Simulation summary

LaSiO3F (P-62c) / r2SCAN / maximum longitudinal piezoelectric stress coefficient: 0.65 C/m2 / effective d_33 along the optimum direction: 8.0 pC/N / highest piezoelectric d constant for shear deformation: 16.0 pC/N / magnitude of d_h: 0.0 pC/N / maximum g_33 over all directions: 68.1 mV m/N / (k_t²)_max: 2.2 %
Be2TeSe (I-42d) / r2SCAN / maximum longitudinal piezoelectric stress coefficient: 0.31 C/m2 / effective d_33 along the optimum direction: 2.5 pC/N / highest piezoelectric d constant for shear deformation: 4.4 pC/N / magnitude of d_h: 0.0 pC/N / maximum g_33 over all directions: 35.3 mV m/N / (k_t²)_max: 0.9 %
Tl3AsO4 (P63) / r2SCAN / maximum longitudinal piezoelectric stress coefficient: 0.56 C/m2 / effective d_33 along the optimum direction: 20.2 pC/N / highest piezoelectric d constant for shear deformation: 18.4 pC/N / magnitude of d_h: 12.9 pC/N / maximum g_33 over all directions: 126 mV m/N / (k_t²)_max: 6.4 %
Sr4GeP4 (P-43n) / r²SCAN+rVV10 and r²SCAN / maximum longitudinal piezoelectric stress coefficient: 0.08 C/m2 / effective d_33 along the optimum direction: 1.3 pC/N / highest piezoelectric d constant for shear deformation: 2.2 pC/N / magnitude of d_h: 0.0 pC/N / maximum g_33 over all directions: 9.5 mV m/N / (k_t²)_max: 0.0 %
MnCr2GeSe6 (R3) / r²SCAN+U and HSE06 / maximum longitudinal piezoelectric stress coefficient: 0.30 C/m2 / effective d_33 along the optimum direction: 3.7 pC/N / highest piezoelectric d constant for shear deformation: 7.5 pC/N / magnitude of d_h: 0.7 pC/N / maximum g_33 over all directions: 20.3 mV m/N / (k_t²)_max: 0.4 %
LiIO3 (Pna21) / r2SCAN / maximum longitudinal piezoelectric stress coefficient: 0.96 C/m2 / effective d_33 along the optimum direction: 33.7 pC/N / highest piezoelectric d constant for shear deformation: 77.0 pC/N / magnitude of d_h: 18.1 pC/N / maximum g_33 over all directions: 382 mV m/N / (k_t²)_max: 26.4 %
CuFeTeO6 (P42nm) / r²SCAN+U and HSE06 / maximum longitudinal piezoelectric stress coefficient: 0.15 C/m2 / effective d_33 along the optimum direction: 0.8 pC/N / highest piezoelectric d constant for shear deformation: 2.1 pC/N / magnitude of d_h: 0.2 pC/N / maximum g_33 over all directions: 5.2 mV m/N / (k_t²)_max: 0.1 %
LaBS3 (Pna21) / r2SCAN / maximum longitudinal piezoelectric stress coefficient: 0.32 C/m2 / effective d_33 along the optimum direction: 5.9 pC/N / highest piezoelectric d constant for shear deformation: 10.5 pC/N / magnitude of d_h: 2.6 pC/N / maximum g_33 over all directions: 51.1 mV m/N / (k_t²)_max: 1.2 %
ZnAl2Te4 (I-4) / r²SCAN+rVV10 and r²SCAN / maximum longitudinal piezoelectric stress coefficient: 0.08 C/m2 / effective d_33 along the optimum direction: 1.2 pC/N / highest piezoelectric d constant for shear deformation: 2.5 pC/N / magnitude of d_h: 0.0 pC/N / maximum g_33 over all directions: 14.4 mV m/N / (k_t²)_max: 0.1 %
Zn2PtO4 (P4322) / r2SCAN / maximum longitudinal piezoelectric stress coefficient: 0.00 C/m2 / effective d_33 along the optimum direction: 0.0 pC/N / highest piezoelectric d constant for shear deformation: 0.3 pC/N / magnitude of d_h: 0.0 pC/N / maximum g_33 over all directions: 0.0 mV m/N / (k_t²)_max: 0.0 %
HfTi2Pd4Sb4 (I-42m) / r2SCAN / maximum longitudinal piezoelectric stress coefficient: 0.09 C/m2 / effective d_33 along the optimum direction: 0.9 pC/N / highest piezoelectric d constant for shear deformation: 1.8 pC/N / magnitude of d_h: 0.0 pC/N / maximum g_33 over all directions: 4.3 mV m/N / (k_t²)_max: 0.0 %
Nb4VO12 (P1) / r²SCAN+U and HSE06 / maximum longitudinal piezoelectric stress coefficient: 3.65 C/m2 / effective d_33 along the optimum direction: 25.8 pC/N / highest piezoelectric d constant for shear deformation: 45.1 pC/N / magnitude of d_h: 14.5 pC/N / maximum g_33 over all directions: 64.8 mV m/N / (k_t²)_max: 20.3 %
Cu2MgSiSe3S (Cm) / r2SCAN / maximum longitudinal piezoelectric stress coefficient: 0.23 C/m2 / effective d_33 along the optimum direction: 2.9 pC/N / highest piezoelectric d constant for shear deformation: 5.4 pC/N / magnitude of d_h: 0.9 pC/N / maximum g_33 over all directions: 36.0 mV m/N / (k_t²)_max: 0.6 %
FeTa3(PO4)6 (R3) / r²SCAN+U and HSE06 / maximum longitudinal piezoelectric stress coefficient: 0.08 C/m2 / effective d_33 along the optimum direction: 1.8 pC/N / highest piezoelectric d constant for shear deformation: 2.5 pC/N / magnitude of d_h: 0.1 pC/N / maximum g_33 over all directions: 22.2 mV m/N / (k_t²)_max: 0.1 %
NaYP2O7 (P21) / r2SCAN / maximum longitudinal piezoelectric stress coefficient: 0.39 C/m2 / effective d_33 along the optimum direction: 5.6 pC/N / highest piezoelectric d constant for shear deformation: 12.1 pC/N / maximum g_33 over all directions: 81.0 mV m/N / (k_t²)_max: 3.8 % / largest thickness-shear coupling k²: 5.1 %
Cu2HgSiTe3S (Cm) / r²SCAN+rVV10 and r²SCAN / maximum longitudinal piezoelectric stress coefficient: 0.51 C/m2 / effective d_33 along the optimum direction: 7.0 pC/N / highest piezoelectric d constant for shear deformation: 15.0 pC/N / magnitude of d_h: 4.9 pC/N / maximum g_33 over all directions: 44.7 mV m/N / (k_t²)_max: 1.9 %